DFT results

1. Cs2SnCl2At2 in I4/mmm, no. 139, (100) surface, film 13.9 angstroms in thickness: PET-MAD-S 1.6 (machine-learned potential) surface energy per unit area 0.2 J/m²
2. zinc chromium nitride (Zn2CrN3) in Cmc21, no. 36: r2SCAN 3d orbital population per Zn atom (occupied states) 9.9, Zn 3d-band center vs. E_F (occupied states) -6.60 eV, 3d orbital population per Cr atom (occupied states) 4.2, Cr 3d-band center vs. E_F (occupied states) -3.83 eV, 2p orbital population per N atom (occupied states) 4.4, N 2p-band center vs. E_F (occupied states) -3.97 eV